{"formula": "GeAsSe", "sg": "Pnna", "xc": "r²SCAN+rVV10", "shear modulus [GPa]": 17, "Young's modulus [GPa]": 43}